DFT results

| Crystal | Space group | Method | Result |
|---|---|---|---|
| Ga4Sc | Imma, orthorhombic | r²SCAN | unscreened plasma energy of free electrons 4.76 eV; least unscreened plasma energy over polarisations 4.15 eV; lowest plasmon 14.41 eV; plasmonic quality −ε1/ε2 at 633 nm 0.48; sunlight absorbed by an opaque piece 28 %; daylight through a 10 nm film 11 % |
| Mg3IrBi | Pmma | r²SCAN | unscreened plasma energy of free electrons 5.18 eV; least unscreened plasma energy over polarisations 4.01 eV; lowest plasmon 13.53 eV; sunlight absorbed by an opaque piece 41 %; daylight through a 10 nm film 28 %; width of hyperbolic range 0.00 eV |